{"formula": "InGaSTe2", "case": "2D sheet, on the lattice of InSbSTe2", "xc": "PET-OMAD-S (machine-learned potential)", "lowest ω_opt(Γ) (< 0 if imaginary) [cm⁻¹]": -54.69}
{"formula": "WS2–MoS2 alloy (40% MoS2) doped with Nb to 10^20.55 cm⁻³, grown at 1100 °C, anion share 0.85 and a hydrogen partial pressure of 10^−2 bar, with a post-growth anneal at 500 °C", "xc": "HSE06 defect energies with mass action", "remark": "hydrogen from H2 or its compound with the anion, whichever gives it the lower chemical potential; in holes, at the solubility limit", "log10 of the doping limit in cm⁻³": 20.68}
{"formula": "Li3Lu(BO3)2", "sg": "No. 147", "xc": "G0W0 from r2SCAN", "minimum direct G0W0 band gap (r2SCAN starting point) [eV]": 8.43, "smallest vertical gap minus band gap by single-shot GW on r2SCAN orbitals [eV]": 0.62}
{"formula": "Ca2MgP2", "sg": "No. 72", "xc": "DFT (r2SCAN)", "crystal density [g/cc]": 2.34, "energy above the convex hull of competing phases [meV/atom]": 49, "atomization energy per atom [eV atom⁻¹]": 3.73}
{"formula": "NaSnBi", "sg": "No. 186", "xc": "hybrid DFT (HSE06)", "V/N [Å^3/atom]": 33.6}
{"formula": "LaBi2Te3I3", "sg": "No. 157", "xc": "HSE06+D3", "enthalpy of formation [eV atom⁻¹]": -0.81}
{"formula": "LaAg2Si2", "sg": "I4/mmm", "xc": "DFT (r2SCAN)", "enthalpy of formation [eV atom⁻¹]": -0.49}
{"formula": "ZrCuGeAs", "sg": "P4/nmm", "xc": "DFT (r2SCAN)", "net magnetization [μ_B/atom]": 0.00}